| crystal | space group | theory | result |
|---|---|---|---|
| RbKH2I4 | I422 | AM05 | unit cell volume 611.6 Å³; number of formula units Z 2; volume per atom 38.23 Å³ |
| fluorite-type CoSi2 | Fm-3m | PBE | volume of the conventional unit cell 155.0 Å³; number of formula units Z 4 |
| InSe | I4/mmm | PBEsol | volume of the conventional unit cell 194.5 Å³; number of formula units Z 4 |
| La2Rh2In | P4/mbm | r2SCAN | conventional cell volume (Z = 2) 233.9 Å³ |